Simulation summary

| crystal | symmetry | method | result |
|---|---|---|---|
| YPt6Sn | P4/mmm, no. 123 | r2SCAN meta-GGA | principal component of the electric field gradient at the yttrium site 0.81 ×10²¹ V/m²; quadrupole asymmetry parameter for yttrium 0.00; principal component of the electric field gradient at the tin site -0.92 ×10²¹ V/m²; quadrupole asymmetry parameter for tin 0.00 |
| SrRhSi | P4/nmm | r2SCAN+rVV10 | principal component of the electric field gradient at the strontium site -4.12 ×10²¹ V/m²; quadrupole asymmetry parameter for strontium 0.00; Sr quadrupolar coupling constant CQ (absolute value) 30.4 MHz; maximum strontium nuclear quadrupole resonance (NQR) frequency 5.07 MHz; principal component of the electric field gradient at the rhodium site 1.05 ×10²¹ V/m²; quadrupole asymmetry parameter for rhodium 0.00 |
| KMnBrCl2 | P4/mmm, no. 123 | r2SCAN+U+rVV10 | principal component of the electric field gradient at the potassium site 0.37 ×10²¹ V/m²; quadrupole asymmetry parameter for potassium 0.00; K quadrupolar coupling constant CQ (absolute value) 0.535 MHz; maximum potassium nuclear quadrupole resonance (NQR) frequency 0.268 MHz; principal component of the electric field gradient at the manganese site 1.73 ×10²¹ V/m²; quadrupole asymmetry parameter for manganese 0.00 |
| Nb6FeIn | Pm-3, no. 200 | r2SCAN meta-GGA | principal component of the electric field gradient at the niobium site 12.6 ×10²¹ V/m²; quadrupole asymmetry parameter for niobium 0.48; Nb quadrupolar coupling constant CQ (absolute value) 97.3 MHz; maximum niobium nuclear quadrupole resonance (NQR) frequency 15.9 MHz; principal component of the electric field gradient at the iron site 0.00 ×10²¹ V/m²; principal component of the electric field gradient at the indium site 0.00 ×10²¹ V/m² |
| LiBrO4·3H2O | P63mc | r2SCAN+rVV10 | principal component of the electric field gradient at the lithium site 0.023 ×10²¹ V/m²; quadrupole asymmetry parameter for lithium 0.00; Li quadrupolar coupling constant CQ (absolute value) 0.023 MHz; maximum lithium nuclear quadrupole resonance (NQR) frequency 0.011 MHz; principal component of the electric field gradient at the hydrogen site 3.91 ×10²¹ V/m²; quadrupole asymmetry parameter for hydrogen 0.12 |
| Y5Ni3 | P63/mcm | r2SCAN meta-GGA | principal component of the electric field gradient at the nickel site 2.70 ×10²¹ V/m²; quadrupole asymmetry parameter for nickel 0.53; Ni quadrupolar coupling constant CQ (absolute value) 10.6 MHz; maximum nickel nuclear quadrupole resonance (NQR) frequency 5.52 MHz |
| Gd4BC2Br3 | P21/m, no. 11 | r2SCAN meta-GGA | principal component of the electric field gradient at the boron site -1.26 ×10²¹ V/m²; quadrupole asymmetry parameter for boron 0.48; B quadrupolar coupling constant CQ (absolute value) 1.23 MHz; maximum boron nuclear quadrupole resonance (NQR) frequency 0.639 MHz |
| Ba3Ag2 | I4/mmm, no. 139 | r2SCAN+rVV10 | principal component of the electric field gradient at the silver site 0.87 ×10²¹ V/m²; quadrupole asymmetry parameter for silver 0.00 |
| FeAl5 | Pmma, no. 51 | r2SCAN meta-GGA | principal component of the electric field gradient at the iron site 3.08 ×10²¹ V/m²; quadrupole asymmetry parameter for iron 0.20 |
| TiRhZn | P-3m1, no. 164 | r2SCAN meta-GGA | principal component of the electric field gradient at the titanium site 0.21 ×10²¹ V/m²; quadrupole asymmetry parameter for titanium 0.00; Ti quadrupolar coupling constant CQ (absolute value) 1.24 MHz; maximum titanium nuclear quadrupole resonance (NQR) frequency 0.266 MHz; principal component of the electric field gradient at the rhodium site 3.72 ×10²¹ V/m²; quadrupole asymmetry parameter for rhodium 0.00 |
| dugganite-type Pb3Zn3V2TeO14 | - | r2SCAN meta-GGA | principal component of the electric field gradient at the vanadium site -1.59 ×10²¹ V/m²; quadrupole asymmetry parameter for vanadium 0.00; V quadrupolar coupling constant CQ (absolute value) 2.00 MHz; maximum vanadium nuclear quadrupole resonance (NQR) frequency 0.430 MHz; principal component of the electric field gradient at the tellurium site 0.56 ×10²¹ V/m²; quadrupole asymmetry parameter for tellurium 0.00 |
| PrNHCl | P63mc, no. 186 | r2SCAN meta-GGA | principal component of the electric field gradient at the nitrogen site 4.26 ×10²¹ V/m²; quadrupole asymmetry parameter for nitrogen 0.00; N quadrupolar coupling constant CQ (absolute value) 2.11 MHz; maximum nitrogen nuclear quadrupole resonance (NQR) frequency 1.58 MHz; principal component of the electric field gradient at the hydrogen site 3.69 ×10²¹ V/m²; quadrupole asymmetry parameter for hydrogen 0.00 |
| LaY5Ag4 | P4/mmm, no. 123 | r2SCAN meta-GGA | principal component of the electric field gradient at the lanthanum site -8.39 ×10²¹ V/m²; quadrupole asymmetry parameter for lanthanum 0.00; La quadrupolar coupling constant CQ (absolute value) 41.8 MHz; maximum lanthanum nuclear quadrupole resonance (NQR) frequency 8.95 MHz |
| VPd3Pt4 | I4/mmm, no. 139 | r2SCAN meta-GGA | principal component of the electric field gradient at the vanadium site 1.24 ×10²¹ V/m²; quadrupole asymmetry parameter for vanadium 0.15; V quadrupolar coupling constant CQ (absolute value) 1.56 MHz; maximum vanadium nuclear quadrupole resonance (NQR) frequency 0.334 MHz |
| CdZnO2 | P21 | r2SCAN meta-GGA | principal component of the electric field gradient at the cadmium site -8.10 ×10²¹ V/m²; quadrupole asymmetry parameter for cadmium 0.96; principal component of the electric field gradient at the zinc site 4.04 ×10²¹ V/m²; quadrupole asymmetry parameter for zinc 0.87; Zn quadrupolar coupling constant CQ (absolute value) 11.9 MHz; maximum zinc nuclear quadrupole resonance (NQR) frequency 3.22 MHz |
| SrMg2PtSn | I4mm | r2SCAN meta-GGA | principal component of the electric field gradient at the strontium site 5.24 ×10²¹ V/m²; quadrupole asymmetry parameter for strontium 0.00; Sr quadrupolar coupling constant CQ (absolute value) 38.6 MHz; maximum strontium nuclear quadrupole resonance (NQR) frequency 6.44 MHz; principal component of the electric field gradient at the magnesium site -1.17 ×10²¹ V/m²; quadrupole asymmetry parameter for magnesium 0.02 |